Simulation summary

## ZnSnP₄O₁₂ (#15)
r2SCAN results
electron effective mass: 1.80 electron masses

## Li4Tb3SbS8 (R-3m)
r2SCAN results
electron effective mass: 0.59 electron masses

## ZrSnSeS3 (Pmn21)
r2SCAN+rVV10 results
electron effective mass: 0.53 electron masses

## zinc-blende beryllium sulfide (#216), +1.5% biaxial strain in the (111) plane, other dimensions held
mBJ results
electron effective mass: 0.41 electron masses

## magnesium cobalt oxide (MgCo₄O₈) (#12)
r2SCAN+U results
electron effective mass: 8.90 electron masses

## sodium scandium silver chloride (NaScAg₂Cl₆) (#146), at 6 GPa
r2SCAN results
remark: doubtful
electron effective mass: 2.70 electron masses

## magnesium telluride (MgTe) (#216), at 3 GPa
r2SCAN results
electron effective mass: 0.36 electron masses

## zinc beryllium telluride (ZnBe₂Te₃) (#9)
r2SCAN results
electron effective mass: 0.41 electron masses

## praseodymium molybdenum oxide (PrMoO₄) (#15)
r2SCAN+U results
electron effective mass: 1.10 electron masses

## potassium barium indium fluoride (KBaInF₆) (#163)
r2SCAN results
electron effective mass: 0.61 electron masses

## MnFe₃Sb₂(PO₄)₆ (#1)
r2SCAN+U results
electron effective mass: 5.20 electron masses

## TlFeO3 (Pnma)
r2SCAN+U results
electron effective mass: 0.28 electron masses